{"formula": "monoclinic BaIr2Sb2 (barium iridium antimonide)", "sg": "C2/c", "xc": "r²SCAN+rVV10", "unit cell volume [Å³]": 496.2, "number of atoms in the cell": 20}
{"formula": "tetragonal Ba2MoWO8 (barium molybdenum tungsten oxide)", "sg": "I-4", "xc": "DFT (PBEsol)", "unit cell volume [Å³]": 393.4, "number of formula units Z": 2}
{"formula": "monoclinic BiCo2BP2O10", "sg": "P21/m", "xc": "r²SCAN+U", "unit cell volume [Å³]": 349.8, "number of formula units Z": 2}
{"formula": "rhombohedral CoCrO3 (cobalt chromium oxide)", "sg": "R3c", "xc": "PBE+U", "unit cell volume (hexagonal axes) [Å³]": 284.1, "number of formula units Z": 6}